Hg2SiSe2S2 (P1)
functional: PBEsol
unit cell volume: 168.2 Å³
number of formula units Z: 1

Ba2TiMnO6 (P4/mmm)
functional: LDA
remark: not the ground state
unit cell volume (Z = 1): 119.1 Å³

BeB2C2 (Pnma)
functional: r²SCAN
unit cell volume (20 atoms): 153.6 Å³

In$_3$Cd$_3$ZnMg (No. 1)
functional: PBEsol
unit cell volume (16 atoms): 346.4 Å³